Computed values

## brezinaite (Cr3S4) [C2/m]
r2SCAN meta-GGA results
average volume of chromium atoms by Bader partitioning: 9.8 Å³
average volume of sulfur atoms by Bader partitioning: 21.9 Å³

## Sc3TeS2 [P-3m1, no. 164]
HSE06+D3(BJ) results
N(E) within ~0.4 eV of EF: 0.418 states/eV per atom

## intermetallic In4GaSn5 [Cmmm, no. 65]
r2SCAN meta-GGA results
elastic tensor component C11: 51.2 GPa
elastic tensor component C12: 49.3 GPa
elastic tensor component C13: 44.9 GPa
elastic tensor component C22: 49.9 GPa
elastic tensor component C23: 44.5 GPa
elastic tensor component C33: 47.5 GPa

## intermetallic BaPt2Sn [Pmmn, no. 59]
r2SCAN meta-GGA results
density of states at the Fermi level with spin-orbit coupling: 0.41 per eV per atom

## Zr4CSb2P [P-3m1, no. 164]
HSE06 hybrid DFT results
N(E) within ~0.2 eV of EF: 0.429 states/eV per atom

## magnesium iridium oxide (Mg3IrO6) [R-3, no. 148], +2% (0001) biaxial strain
DFT-LDA results
N(E) within ~0.4 eV of EF: 0.617 states/eV per atom

## thallium strontium plutonium sulfide (Tl2SrPuS4) [P2/m, no. 10]
r²SCAN+rVV10 results
S 3p electron count per atom (filled states): 4.7
sulfur 3p band centre (filled states only, valence band top at zero): -2.27 eV

## Ag2HgSnI6 [P1]
r²SCAN+rVV10 results
calculated direct band gap: 1.79 eV
calculated electronic band gap Eg with SOC included: 1.48 eV